Computed values

We ran PET-OMAD-S (machine-learned potential) on TiAg2In [P4mm] and found that its bulk modulus K is 104 GPa.

We ran r2SCAN on V₃W₂B₄C₃ [#187] and found that its bulk modulus K is 333 GPa.

When VMoN₂ [#187] is calculated with r2SCAN, the bulk modulus K is 362 GPa.

When Ni3AuGa2 [P4/mmm] is calculated with r2SCAN, the bulk modulus K is 179 GPa.

When copper(I) hexafluoroarsenate [#163] is calculated with r2SCAN, the bulk modulus K is 23 GPa.

We ran r2SCAN on Ba₃Si₂₃ [#223] and found that its bulk modulus K is 84 GPa.

When HgInAsSe [#160] is calculated with r²SCAN+rVV10, the bulk modulus K is 56 GPa.

When Zr₃Fe₄Al₁₂ [#194] is calculated with r2SCAN, the bulk modulus K is 118 GPa.

When Sc₅PdAl₄ [#123] is calculated with PBEsol, the bulk modulus K is 88 GPa.

We ran r2SCAN on MnTa₆C₃S₆ [#12] and found that its bulk modulus K is 106 GPa.

When CoCu₅Al₄ [#156] is calculated with SevenNet-l3i5 (machine-learned potential), the bulk modulus K is 133 GPa.

When Cu2Sb-type manganese aluminum germanide is calculated with PBEsol, the bulk modulus K is 136 GPa.